Calculated properties

Task: estimate the TM result for YLaO2 in R-3m, no. 166.
Answer: unit cell volume (hexagonal axes, Z = 3) 249.1 Å³ and volume per atom 20.76 Å³

Task: estimate the r2SCAN meta-GGA result for Ca4H3F5 in Pm, no. 6.
Answer: cell volume V (12 atoms) 144.8 Å³

Task: estimate the r2SCAN+rVV10+SOC result for PbH2S2 in P-3m1, no. 164.
Answer: conventional cell volume 103.6 Å³ and number of formula units Z 1

Q: What does PBE+U give for Fe3O4 (iron(II,III) oxide) in Pmma, no. 51?
A: The unit cell volume (14 atoms) is 159.0 Å³ and the volume per atom is 11.36 Å³.

Q: What does r2SCAN+rVV10+SOC give for Zn2Pb3Te5 in R3m, no. 160?
A: The unit cell volume (hexagonal axes) is 978.9 Å³ and the number of formula units Z is 3.

Q: What does r2SCAN meta-GGA give for OsTaLiGe in F-43m, no. 216?
A: The cell volume V is 228.7 Å³ and the number of atoms in the cell is 16.

Q: What does r2SCAN meta-GGA give for Hf4MoPd3 in P4/mmm?
A: The volume of the conventional unit cell is 145.0 Å³ and the number of atoms in the cell is 8.

Q: What does rev-vdW-DF2 give for Sr6SiGeO2 in Imm2, no. 44?
A: The unit cell volume is 519.7 Å³ and the number of formula units Z is 2.

Q: What does r2SCAN+rVV10 give for SnSi4C3Ge2 in Imm2, no. 44?
A: The unit cell volume (20 atoms) is 319.6 Å³.

Task: estimate the r2SCAN+rVV10 result for Hf2Te in C2/m.
Answer: cell volume 568.6 Å³ and number of formula units Z 8

Task: estimate the PET-MAD-S 1.6 (machine-learned potential) result for MgCdHgTe3 in Imm2.
Answer: cell volume V 417.4 Å³ and number of atoms in the cell 12

Q: What does PBEsol+D3 give for MgHg2Zn3Te6 in Pmm2?
A: The unit cell volume (Z = 1) is 368.7 Å³.